When the (0001) surface of Nb3AlC2 (P63/mmc) is calculated with DFT (r2SCAN) (remark: on the Nb side of (0001), next to Nb), the ΔE‡_diss(H2*, r²SCAN) is 0.06 eV, the r2SCAN transition-state energy for H2 dissociation is -0.60 eV and the energy of dissociatively adsorbed H2 with adjacent fragments, using the r²SCAN functional is -2.07 eV. We ran hybrid DFT (HSE06) on SrO2 (I4/mmm) and found that its calculated E_gap is 4.59 eV. We ran r2SCAN+rVV10 on monoclinic lithium hydrogen carbonate (No. 4) and found that its net magnetic moment μ is 0.00 μB/atom. When trigonal TaWN2 (No. 156) is calculated with vdW-DF-cx, the calculated E_gap is 0.00 eV. When AgHg3Cl8 (P-1) is calculated with r2SCAN+rVV10, the average Bader volume of Ag is 17.2 Å3, the average Bader volume of Hg is 20.9 Å3 and the average Bader volume of Cl is 28.5 Å3. We ran DFT-PBEsol on cubic GaLiK2F6 (No. 225) (at 7.5 GPa) and found that its effective mass of electrons is 0.70 m_0. When chalcopyrite-type LiPN2 is calculated with PBEsol, with the gap widened to HSE06's, the high-frequency dielectric constant with the band gap corrected to the HSE06 value is 3.8 and the static permittivity εs (HSE06-corrected band gap) is 8.7. We ran DFT (r2SCAN) on a dilute solid solution of arsenic in orthorhombic molybdenum digermanide and found that its solution enthalpy ΔH_sol of arsenic is -0.20 eV, its solution enthalpy ΔH_sol of As at the solid solubility limit is 0.14 eV and its volume change per As solute atom is 0.4 Å3. We ran r2SCAN+rVV10 on Cu3TaTe2Se2 (Cmm2) and found that its mass per unit volume is 6.80 g/cm³, its energy relative to the most stable decomposition products is 2 meV atom⁻¹ and its atomization energy per atom is 4.30 eV per atom. We ran DFT (r2SCAN) on tetragonal Ga3AuAg4Sr2 (No. 115) and found that its ωp is 5.15 eV, its Fermi-surface rms average of vF is 7.09 ×10⁵ m/s, its ρλ is 13.9 ×10⁻¹⁶ Ω m², its minimum plasma frequency is 4.02 eV, its highest plasma frequency ωp in any direction is 5.63 eV and its best-axis ρλ is 11.3 ×10⁻¹⁶ Ω m². We ran HISS on monoclinic ordered Sb2Se2Te0.5S0.5 (No. 10) (-1.5% biaxial strain in the (001) plane) and found that its calculated E_gap is 0.55 eV. We ran r2SCAN+rVV10 on a-Bi0.61Ta0.39O1.89 (remark: a learned potential made the glass) and found that its harmonic phonon specific heat at 100 K is 0.129 J g⁻¹ K⁻¹, its harmonic phonon specific heat at 150 K is 0.175 J g⁻¹ K⁻¹, its harmonic phonon specific heat at 200 K is 0.209 J g⁻¹ K⁻¹, its harmonic phonon specific heat at 250 K is 0.234 J g⁻¹ K⁻¹, its harmonic phonon specific heat at 300 K is 0.252 J g⁻¹ K⁻¹ and its harmonic phonon specific heat at 400 K is 0.274 J g⁻¹ K⁻¹. When trigonal GdGeSbO6 (No. 149) is calculated with DFT (r2SCAN), the Ge 4p electron count per atom (filled states) is 0.9, the occupied Ge 4p band center relative to the valence band maximum is -3.98 eV, the Sb 5s electron count per atom (filled states) is 0.7, the occupied Sb 5s band center relative to the valence band maximum is -7.41 eV, the Sb 5p electron count per atom (filled states) is 1.1 and the occupied Sb 5p band center relative to the valence band maximum is -4.09 eV. We ran r2SCAN+rVV10 on monoclinic URbO3I (No. 11) and found that its mh at 6° to [100] is 0.99 m_0, its m*h,b is 2.3 m_0 and its effective hole mass along a direction tilted 6° from the normal to the a–b plane is 8.3 m_0. When monoclinic FeN2F2 (No. 12) is calculated with r2SCAN+rVV10, the iron electric field gradient (Vzz) is 12.9 ×10²¹ V/m², the (Vxx − Vyy)/Vzz at the Fe site is 0.75, the nitrogen electric field gradient (Vzz) is -11.5 ×10²¹ V/m², the (Vxx − Vyy)/Vzz at the N site is 0.00, the N quadrupolar coupling constant CQ (absolute value) is 5.69 MHz and the highest pure quadrupole resonance frequency of nitrogen is 4.27 MHz. We ran DFT (r2SCAN) on W8Re (I4/mmm) and found that its lowest optical-branch frequency at the BZ center (negative for an imaginary mode) is 123.4 1/cm. We ran r2SCAN+U+rVV10 on MgCr2F12 (P-1) and found that its bulk modulus B is 26 GPa. When tetragonal ordered Cs0.5Rb0.5CaP (No. 99) is calculated with r2SCAN+rVV10 shifted to the HSE06 gap, the real part of the refractive index at 589 nm with the electric field perpendicular to c is 2.56 and the refractive index at 589 nm for light polarized along c is 2.58. We ran DFT (r2SCAN) on Hf2MnCu (P4/mmm) and found that its shortest Hf–Cu bond length is 2.80 angstrom and its shortest Hf–Mn bond length is 2.85 angstrom. We ran GW (G0W0 from r2SCAN) on monoclinic SrGe2I6 (No. 12) (+2% biaxial strain in the (001) plane, other dimensions held) and found that its calculated E_gap is 3.38 eV. When MgPd2Al3 (P6/mmm) is calculated with DFT (r2SCAN), the ωp is 4.15 eV, the Fermi-surface rms average of vF is 6.37 ×10⁵ m/s, the ρλ is 20.3 ×10⁻¹⁶ Ω m², the minimum plasma frequency is 3.29 eV, the highest plasma frequency ωp in any direction is 5.48 eV and the best-axis ρλ is 13.4 ×10⁻¹⁶ Ω m². When tetragonal Al2GaFe5 (No. 139) is calculated with DFT (r2SCAN), the average net Bader charge per Fe atom is -0.50 e, the average net Bader charge per Ga atom is -0.12 e and the average net Bader charge per Al atom is 1.31 e. When tetragonal Sn4Au3MgSr2 (No. 115) is calculated with DFT (r2SCAN), the average interband contribution to Im(ε) in the 800–2500 nm range is 25. We ran DFT (r2SCAN) on orthorhombic In4IrY (No. 63) and found that its volume-normalized absorption cross section of a small nanosphere in water (400–700 nm) is 13 μm²/μm³ and its volume-normalized absorption cross section of a small nanosphere in water (700–1350 nm) is 4.9 μm²/μm³. We ran hybrid DFT (HSE06) on migration of the Hf interstitial in θ-aluminum(III) oxide (q = +4) (remark: The lowest form distorts the whole of the smaller supercell, so paths through it had only the larger one's lighter search; In r2SCAN a form with the displaced host atom further from the guest, or the host further rearranged, lies up to 0.3 eV below the lowest compact form) and found that its ΔEm ([0 1 0] direction) is 2.10 eV. We ran rev-vdW-DF2 on trigonal GaHgCl (No. 156) and found that its orientationally averaged effective hole mass (harmonic average) is 0.567 m_0, its Hill shear modulus is 4.18 GPa, its Hill Young's modulus EH is 11.46 GPa, its C11 is 24.33 GPa and its C12 is 13.34 GPa. When tetragonal Zn3NiSc4 (No. 123) is calculated with DFT (r2SCAN), the elastic constant C11 is 132 GPa, the elastic constant C12 is 68.1 GPa, the elastic constant C13 is 71.1 GPa, the elastic constant C33 is 122 GPa, the elastic constant C44 is 62.8 GPa and the elastic constant C66 is 68.1 GPa. We ran r2SCAN+rVV10 on rhombohedral TaLi3SeS3 (No. 160) and found that its S quadrupolar coupling constant CQ (absolute value) is 2.77 MHz and its highest pure quadrupole resonance frequency of sulfur is 1.38 MHz. When Pd4Zn2InSn (P4/mmm) is calculated with DFT (r2SCAN), the atomic volume is 15.8 Å3/atom. We ran DFT-PBEsol on tetragonal ordered Sn0.5Ge0.5As (No. 122) (on the lattice of ZnGeAs2) (remark: without LO-TO splitting) and found that its highest phonon wavenumber at q = 0 (without LO–TO splitting) is 283 1/cm. When Zn3TeS2 (Cc) is calculated with DFT (r2SCAN) (remark: signs depend on the cell's orientation), the electrooptic constant r33 is 2.68 pm/V, the electrooptic constant r11 is -1.79 pm/V, the electrooptic constant r62 is 1.78 pm/V, the electrooptic constant r21 is 1.77 pm/V, the electrooptic constant r42 is -1.34 pm/V and the electrooptic constant r51 is -1.26 pm/V. When the (11-20) surface of YbHgSn (P63mc) (7.2 Å film) is calculated with hybrid DFT (HSE06) (remark: doubtful), the calculated smallest valence-to-conduction band gap at the same k-point is 0.303 eV.